Calculated properties

| Formula | Symmetry | Method | Remark | Result |
|---|---|---|---|---|
| TiMnCsBr6 | C2 | r2SCAN+U+rVV10 | - | opposite-spin valence band edge below the VBM 1.20 eV; opposite-spin conduction band edge above the CBM 0.70 eV |
| amorphous boron-carbon-hydrogen (5 at.% B, 80 at.% C and 15 at.% H, mass density 1.950 g cm⁻³) | - | r2SCAN+rVV10 | a learned potential made the glass | Young's modulus 189.132 GPa; mean coordination number ⟨r⟩ 3.139; average distance between bonded atoms 1.458 angstrom; energy of formation 0.420 eV/atom; hydrostatic pressure P 0.828 GPa |